DFT results

We ran MACE-MPA-0 (machine-learned potential) on MgPb3S3Se [Cm] and found that its volume of the unit cell (Z = 2) is 412.4 Å³.

We ran SevenNet-l3i5+D3(BJ) (machine-learned potential) on CdHg2Zn3Te6 [Cm] and found that its unit cell volume is 757.4 Å³ and its number of atoms in the cell is 24.

We ran PBEsol on Sc3Sn [Pm-3m] and found that its volume of the conventional unit cell (4 atoms) is 87.66 Å³.

When Cr3Si-type Ti3Pt is calculated with r2SCAN, the unit-cell volume is 127.1 Å³, the number of formula units Z is 2 and the volume per atom is 15.88 Å³.

We ran PET-OMat-S (machine-learned potential) on MgScNi4 [F-43m] and found that its unit-cell volume is 319.5 Å³ and its number of formula units Z is 4.

When Ru5Al2 [R-3m] is calculated with PBEsol, the cell volume (hexagonal axes, 21 atoms) is 286.3 Å³ and the volume per atom is 13.63 Å³.

We ran r²SCAN+rVV10 on Fr2TeAt6 [Fm-3m] and found that its volume of the unit cell is 1727 Å³ and its number of atoms in the cell is 36.

When Cs2MoOBr5 [I4mm] is calculated with PBEsol, the unit cell volume is 591.9 Å³ and the number of atoms in the cell is 18.

When BaSi6 [Cmcm] is calculated with r2SCAN, the cell volume V (28 atoms) is 561.4 Å³.

When MgGeN2 [I-42d] is calculated with MACE-MPA-0 (machine-learned potential), the unit cell volume (Z = 4) is 194.5 Å³.

We ran HSE06 on SrPbTe2 [P-31m] and found that its unit-cell volume is 439.8 Å³ and its number of formula units Z is 3.

We ran HSE06 on MnFe2ZnN [P4/mmm] and found that its unit cell volume (Z = 1) is 59.45 Å³.